{"formula": "YNiC2", "sg": "Amm2", "xc": "linear response in r2SCAN", "electron-phonon mass enhancement parameter λ": 0.52}
{"formula": "cristobalite SiO2", "sg": "P41212", "xc": "r2SCAN+rVV10", "net spin moment [μ_B/atom]": 0.0}